Within r2SCAN+rVV10, BiAlBa2Sb [Pmmn, orthorhombic] is found to have a bulk modulus of 30 GPa. Within DFT-r2SCAN, Ca4Ag3Bi [R-3m] is found to have a states at Fermi level with spin-orbit coupling of 0.39 per eV per atom. inverse spinel Fe2NiO4 [Imma, orthorhombic] was studied in DFT-r2SCAN, where its volume equals 10.2 Å³/atom. Within rVV10, BeTe [P-3m1, trigonal] is found to have a volume of 23.9 Å³/atom. Within DFT-r2SCAN, MnFe6P4 [P-6m2] is found to have a field gradient Vzz (Mn) of -0.11 ×10²¹ V/m², a field gradient's asymmetry (Mn) of 0.00, a quadrupole coupling size (Mn) of 0.911 MHz and a highest NQR line (Mn) of 0.273 MHz. Within DFT-HSE06, MoAu5 [P-62m] (+2% biaxial strain in the (0001) plane, other dimensions held) (remark: doubtful: the cells may be in different spin or electronic states, so their differences needn't come from the stated change) is found to have a density of states within about 0.2 eV of the Fermi level of 0.381 states/eV per atom, a spin polarisation near the Fermi level of -4.47 %, a largest spin moment on one atom of 2.892 μB, an energy relative to the unstrained cell of -4.451 meV/atom and a mean in-plane stress, positive in tension of 0.686 GPa. Experimentally, Li (bcc, Im-3m) has a band gap of 0 eV (a metal, no gap). hexagonal close-packed Li was studied in HSE03, where its calculated band gap equals 0.00 eV. Within r2SCAN (on a learned potential's structures, which DFT didn't relax again where its forces were small, with any size correction from that potential's own relaxations), In2Ca3O6 [Pmc21, orthorhombic] is found to have a migration barrier for interstitial Cu along the easiest path of 1.534 eV. Within DFT-r2SCAN, Zn2Pd2Ba [I4/mmm, tetragonal] is found to have a resistivity times mean free path along worst axis of 31.6 ×10⁻¹⁶ Ω m². Within DFT-PBEsol, InAl2NAs2 [Imm2] (-1.5% biaxial strain in the (100) plane) is found to have a volume of 19.2 Å³/atom. CdSHCl [Pmn21, orthorhombic] was studied in DFT-r2SCAN, where its field gradient Vzz (Cd) equals -3.04 ×10²¹ V/m², its field gradient's asymmetry (Cd) equals 0.70, its field gradient Vzz (H) equals 2.04 ×10²¹ V/m², its field gradient's asymmetry (H) equals 0.02, its quadrupole coupling size (H) equals 0.141 MHz and its highest NQR line (H) equals 0.106 MHz. Within r2SCANh, Zn2PtSi [I41/amd, tetragonal] is found to have a volume of 25.2 Å³/atom.